Calculated properties

YPt7Sb2 (I4/mmm) / DFT (r2SCAN) / antimony 5p occupation number per atom: 3.2 / mean energy of the filled antimony 5p states measured from the Fermi level: -4.92 eV
Ti₂IrS₆ (No. 12) / r²SCAN+rVV10 / titanium 3d occupation number per atom: 2.7 / mean energy of the filled titanium 3d states measured from the Fermi level: -3.02 eV / iridium 5d occupation number per atom: 7.4 / mean energy of the filled iridium 5d states measured from the Fermi level: -3.31 eV / sulfur 3p occupation number per atom: 4.4 / mean energy of the filled sulfur 3p states measured from the Fermi level: -3.04 eV
LaY4Cu5 (P4/mmm) / DFT (r2SCAN) / copper 3d occupation number per atom: 9.7 / mean energy of the filled copper 3d states measured from the Fermi level: -3.13 eV
Zr₂AlSi₂ (No. 71) / DFT (r2SCAN) / zirconium 4d occupation number per atom: 3.3 / mean energy of the filled zirconium 4d states measured from the Fermi level: -2.60 eV / aluminum 3p occupation number per atom: 2.2 / mean energy of the filled aluminum 3p states measured from the Fermi level: -4.49 eV / silicon 3p occupation number per atom: 2.9 / mean energy of the filled silicon 3p states measured from the Fermi level: -4.07 eV
BaMgBiSb (No. 139) / r²SCAN+rVV10 / antimony 5s occupation number per atom: 1.8 / mean energy of the filled antimony 5s states measured from the Fermi level: -9.28 eV / antimony 5p occupation number per atom: 4.9 / mean energy of the filled antimony 5p states measured from the Fermi level: -2.35 eV
TlTmTe₂ (No. 166) / r²SCAN+rVV10 / tellurium 5p occupation number per atom: 4.5 / centroid of the occupied Te 5p PDOS (E_VBM = 0): -2.89 eV
Ti₅Pt₄Ga (No. 123) / DFT (r2SCAN) / gallium 4p occupation number per atom: 2.5 / mean energy of the filled gallium 4p states measured from the Fermi level: -3.31 eV
ScRh₃B₄ (No. 176) / DFT (r2SCAN) / scandium 3d occupation number per atom: 1.8 / mean energy of the filled scandium 3d states measured from the Fermi level: -3.33 eV / rhodium 4d occupation number per atom: 8.1 / mean energy of the filled rhodium 4d states measured from the Fermi level: -3.59 eV / boron 2p occupation number per atom: 2.5 / mean energy of the filled boron 2p states measured from the Fermi level: -4.85 eV
Ba₃Ho₂Cu₂PtO₁₀ (No. 12) / r²SCAN+U / platinum 5d occupation number per atom: 7.7 / centroid of the occupied Pt 5d PDOS (E_VBM = 0): -3.70 eV / oxygen 2p occupation number per atom: 5.1 / centroid of the occupied O 2p PDOS (E_VBM = 0): -2.49 eV
RbBa₂PaO₅ (No. 71) / DFT (r2SCAN) / protactinium 5f occupation number per atom: 1.6 / centroid of the occupied Pa 5f PDOS (E_VBM = 0): -1.47 eV / oxygen 2p occupation number per atom: 5.0 / centroid of the occupied O 2p PDOS (E_VBM = 0): -1.59 eV
BaCo₄Sb₂O₁₂ (No. 87) / r²SCAN+U / antimony 5p occupation number per atom: 1.0 / centroid of the occupied Sb 5p PDOS (E_VBM = 0): -5.21 eV / oxygen 2p occupation number per atom: 5.0 / centroid of the occupied O 2p PDOS (E_VBM = 0): -3.25 eV
Ta₄Ga₂CN (No. 164) / DFT (r2SCAN) / tantalum 5d occupation number per atom: 3.7 / mean energy of the filled tantalum 5d states measured from the Fermi level: -3.46 eV / gallium 4s occupation number per atom: 1.1 / mean energy of the filled gallium 4s states measured from the Fermi level: -7.11 eV / gallium 4p occupation number per atom: 2.2 / mean energy of the filled gallium 4p states measured from the Fermi level: -3.85 eV